## rutile IrO2
PET-OMAD-S (machine-learned potential) results
unit cell volume (Z = 2): 63.14 Å³

## SnSiO4 (space group Cmmm)
MACE-MPA-0 (machine-learned potential) results
unit cell volume: 122.6 Å³
number of formula units Z: 2
volume per atom: 10.21 Å³

## cubic Ag2 Pd3 S1 (space group P4132, No. 213)
PBEsol results
unit cell volume: 372.6 Å³
number of atoms in the cell: 24
volume per atom: 15.52 Å³

## tetragonal Al8 Cu1 (space group I4/mmm, No. 139)
EAM (force field) results
unit cell volume (Z = 2): 268.4 Å³

## InAl3O6 (space group Cm)
SevenNet-l3i5 (machine-learned potential) results
unit cell volume (20 atoms): 208.2 Å³

## trigonal Gd2 Mg1 O4 (space group P-3m1, No. 164)
r2SCAN results
unit cell volume (14 atoms): 188.9 Å³

## monoclinic Bi1 Co1 Nb3 (space group P21/m, No. 11)
r2SCAN results
unit cell volume (Z = 2): 185.9 Å³

## Ba2ZrTiN4 (space group P4mm)
r2SCAN results
unit cell volume: 136.9 Å³
number of formula units Z: 1

## rhombohedral Ga1 Ge1 Se1 (space group R-3m, No. 166)
r2SCAN+D3(BJ) results
unit cell volume (hexagonal axes, 18 atoms): 433.1 Å³

## CaRhSn (space group Pnma)
r2SCAN results
unit cell volume: 263.8 Å³
number of atoms in the cell: 12
volume per atom: 21.98 Å³

## tetragonal Mg1 Rh2 Y2 (space group P4/mbm, No. 127)
PBEsol results
unit cell volume: 205.3 Å³
number of atoms in the cell: 10

## monoclinic Bi1 Se1 Te1 (space group C2/m, No. 12)
r2SCAN results
unit cell volume (12 atoms): 412.3 Å³
volume per atom: 34.36 Å³

## rhombohedral Hf1 Sb2 Sr1 (space group R-3m, No. 166)
PBEsol results
unit cell volume (hexagonal axes): 346.1 Å³
number of atoms in the cell: 12
volume per atom: 28.84 Å³

## NiB (space group I41/amd)
PBEsol results
unit cell volume (Z = 8): 125.8 Å³
volume per atom: 7.861 Å³

## cubic Na1 Sn1 Sr1 Tl1 (space group F-43m, No. 216)
r2SCAN results
unit cell volume (16 atoms): 484.8 Å³

## tetragonal Ag1 Ir10 Ni1 (space group I4/mmm, No. 139)
HSEsol results
unit cell volume: 328.8 Å³
number of formula units Z: 2
volume per atom: 13.70 Å³

## monoclinic S1 Se1 Ta1 (space group Pm, No. 6)
rev-vdW-DF2 results
unit cell volume: 245.6 Å³
number of formula units Z: 4
volume per atom: 20.47 Å³

## cubic Cu2 S1 (space group Fm-3m, No. 225)
AM05 results
unit cell volume: 165.8 Å³
number of atoms in the cell: 12
volume per atom: 13.82 Å³

## monoclinic Ga1 In1 N2 (space group Cm, No. 8)
PET-OMat-S (machine-learned potential) results
unit cell volume: 221.3 Å³
number of formula units Z: 4

## tetragonal Ca2 Lu1 O6 Ta1 (space group P4/mmm, No. 123)
PBE results
remark: doubtful
unit cell volume (Z = 1): 138.0 Å³

## B1 SnC
r2SCAN results
unit cell volume (Z = 4): 107.5 Å³

## monoclinic C4H12AgN2O6 (space group C2/c, No. 15)
r2SCAN+D3(BJ) results
unit cell volume (100 atoms): 835.7 Å³

## monoclinic O7 Sc2 Si1 Ti1 (space group Cm, No. 8)
PET-MAD-S 1.6 (machine-learned potential) results
unit cell volume (22 atoms): 270.2 Å³

## orthorhombic Cu1 F4 Sb1 (space group Cmmm, No. 65)
PW91 results
unit cell volume (Z = 2): 181.8 Å³

## tetragonal O6 S1 Y2 (space group I-42m, No. 121)
r2SCAN results
unit cell volume: 227.6 Å³
number of atoms in the cell: 18

## Cd2SeTe (space group Pmn21)
bond-order (force field) results
unit cell volume (8 atoms): 244.7 Å³

## monoclinic C2 Si3 (space group Cm, No. 8)
PBEsol results
unit cell volume: 233.4 Å³
number of formula units Z: 4

## tetragonal In2 Nb1 Ni9 (space group P4/mmm, No. 123)
PBEsol results
unit cell volume: 147.0 Å³
number of atoms in the cell: 12

## Sc4AsS3 (space group I4/mmm)
SCAN+rVV10 results
unit cell volume: 292.9 Å³
number of atoms in the cell: 16

## CsCl-type CoSi (space group Pm-3m, No. 221)
r2SCAN+rVV10 results
unit cell volume: 20.98 Å³
number of formula units Z: 1

## tetragonal Bi2 Th1 (space group P4/nmm, No. 129)
PBEsol results
unit cell volume (6 atoms): 185.8 Å³

## rock-salt ScS
PBEsol results
unit cell volume (Z = 4): 136.3 Å³
volume per atom: 17.04 Å³